Simulation summary

[r2SCAN+rVV10] a-Si5NH4 (mass density 1.798 g cm⁻³) (remark: a learned potential made the glass; the alloy has partly unmixed): vibrational entropy at 300 K = 1.72 k_B per atom, zero-point energy (ZPE) = 133 meV/atom
[r²SCAN] La2RuCu3Ge4 (space group P-4m2): ΔE_hull = 88 meV/atom, cohesive energy = 4.68 eV per atom, total DOS at the Fermi energy = 0.44 per eV per atom, unenhanced Sommerfeld coefficient γ = 10.5 mJ/(mol K²), ρ_calc = 7.85 g/cm³
[r²SCAN] AlPdIrTi (space group F-43m): ΔE_hull = 37 meV/atom, cohesive energy = 5.78 eV per atom, total DOS at the Fermi energy = 0.58 per eV per atom, unenhanced Sommerfeld coefficient γ = 5.52 mJ/(mol K²), ρ_calc = 10.62 g/cm³, spin-orbit-corrected formation energy per atom = -0.895 eV per atom
[r²SCAN] Mn6FeZnN2 (space group P4/mmm): ΔE_hull = 26 meV/atom, cohesive energy = 3.81 eV per atom, total DOS at the Fermi energy = 0.41 per eV per atom, unenhanced Sommerfeld coefficient γ = 9.7 mJ/(mol K²), ρ_calc = 6.55 g/cm³